First-principles data

MACE-MPA-0 (machine-learned potential) gives IrCu2Al3 (Fmm2) a cell volume V of 336.1 Å³ and a number of formula units Z of 4.
PET-MAD-S 1.6 (machine-learned potential) gives Hg5Se2Te3 (I-4m2) a cell volume V of 663.9 Å³, a number of formula units Z of 2 and a volume per atom of 33.19 Å³.
TM gives the zirconium tin oxide ZrSnO4 (P21/c) a unit cell volume (12 atoms) of 151.8 Å³ and a volume per atom of 12.65 Å³.
PBEsol predicts that the titanium telluride Ti23Te10 (C2/m) has a volume of the unit cell of 1257 Å³, a number of formula units Z of 2 and a volume per atom of 19.05 Å³.
PET-MAD (a learned potential that was trained on r²SCAN), at its own relaxed structure and not DFT's predicts that antifluorite dirubidium sulfide has a unit cell volume of 466.3 Å³, a number of formula units Z of 4 and a volume per atom of 38.86 Å³.
r2SCAN predicts that AlScTeO6 (P-31c) has a unit cell volume of 194.8 Å³, a number of atoms in the cell of 18 and a volume per atom of 10.82 Å³.
SevenNet-0 (machine-learned potential) gives Ga5Al3N4As4 (R3m) a cell volume (hexagonal axes) of 794.6 Å³ and a number of atoms in the cell of 48.
PET-OMat-S (machine-learned potential) gives Si3As4 (P63/m) a volume of the unit cell of 357.4 Å³ and a number of formula units Z of 2.
r²SCAN-L gives LuAl2Ga6 (P6/mmm) a volume of the unit cell (Z = 1) of 161.4 Å³.
r²SCAN+U+rVV10 gives tetragonal spinel V2MnO4 (I41/amd) a cell volume of 308.0 Å³, a number of atoms in the cell of 28 and a volume per atom of 11.00 Å³.
MACE-MPA-0 (machine-learned potential) gives the Ba-Pd compound Ba2Pd3 (R-3m) a volume of the conventional unit cell (hexagonal axes) of 453.3 Å³ and a number of atoms in the cell of 15.
PBE+D3(BJ) gives titanium disulphide (P-3m1) a cell volume of 53.76 Å³ and a number of formula units Z of 1.